Simulation summary

Formula & Symmetry & Method & Result \\
\hline
Cu$_2$TiCl$_6$ & No. 148 & r2SCAN+rVV10 & conventional cell volume (hexagonal axes) 570.5 Å³; number of formula units Z 3 \\
K$_2$PdTe$_3$O$_{12}$ & No. 166 & DFT-r2SCAN & conventional cell volume (hexagonal axes) 765.7 Å³; number of formula units Z 3 \\
SnBiSbS$_4$ & No. 160 & DFT (LDA) & conventional cell volume (hexagonal axes, 21 atoms) 496.2 Å³ \\
Cs2LiSbI6 & Fm-3m & DFT-PBEsol & conventional cell volume 1639 Å³; number of atoms in the cell 40 \\
wurtzite GaSb & P63mc & DFT-PBEsol & conventional cell volume 114.2 Å³; number of atoms in the cell 4; volume per atom 28.55 Å³ \\
AsSb$_3$Se$_4$Te$_2$ & No. 6 & r2SCAN+rVV10 & conventional cell volume (10 atoms) 282.8 Å³ \\
AgAlS$_2$ & No. 40 & AM05 & conventional cell volume 678.8 Å³; number of atoms in the cell 32; volume per atom 21.21 Å³ \\
YCuMnTe$_3$ & No. 63 & r2SCAN+rVV10 & conventional cell volume (Z = 4) 677.0 Å³ \\
orthorhombic InGaAl₃N₅ & Imm2, no. 44 & DFT-r2SCAN & conventional cell volume 230.5 Å³; number of formula units Z 2; volume per atom 11.53 Å³ \\
fcc Al & - & CHGNet 0.3.0 (machine-learned potential) & conventional cell volume 66.10 Å³; number of atoms in the cell 4; volume per atom 16.53 Å³ \\
AgCuSc$_2$S$_4$ & No. 121 & DFT-HSE06 & conventional cell volume (Z = 2) 362.8 Å³ \\
Ti3HfAl8 & P3m1 & MACE-MPA-0 (machine-learned potential) & conventional cell volume 197.1 Å³; number of atoms in the cell 12 \\
ZnWSiN$_4$ & No. 24 & DFT-r2SCAN & conventional cell volume 329.3 Å³; number of atoms in the cell 28 \\
Zn$_3$FeInO$_6$ & No. 160 & r2SCAN+U & conventional cell volume (hexagonal axes) 391.1 Å³; number of formula units Z 3 \\
SnGeS2 & Pmc21 & r2SCAN+rVV10 & conventional cell volume (8 atoms) 181.4 Å³ \\
Tl3Sb & Pm-3m & DFT-r2SCAN & conventional cell volume 121.5 Å³; number of atoms in the cell 4; volume per atom 30.37 Å³ \\
Zr$_2$BTe & No. 166 & DFT-HSE06 & conventional cell volume (hexagonal axes) 231.1 Å³; number of formula units Z 3 \\
Li2IrI2Br4 & C2/m & rVV10 & conventional cell volume (18 atoms) 490.2 Å³; volume per atom 27.23 Å³ \\
AsNi$_2$GaO$_6$ & No. 146 & DFT-r2SCAN & conventional cell volume (hexagonal axes) 285.9 Å³; number of formula units Z 3 \\
LiMnH3 & Pmmn & DFT-r2SCAN & conventional cell volume 71.00 Å³; number of formula units Z 2 \\
VI2 & Pbcn & r2SCAN+U+rVV10 & conventional cell volume 377.2 Å³; number of atoms in the cell 12; volume per atom 31.43 Å³ \\
CaZn2Bi2 & P-3m1 & r2SCAN+rVV10 & conventional cell volume (5 atoms) 134.5 Å³ \\
SnClF & No. 129 & DFT-PBEsol & conventional cell volume (Z = 2) 114.2 Å³ \\
Sn$_2$Ge$_2$SeTe$_3$ & No. 6 & r2SCAN+rVV10 & conventional cell volume 233.3 Å³; number of formula units Z 1 \\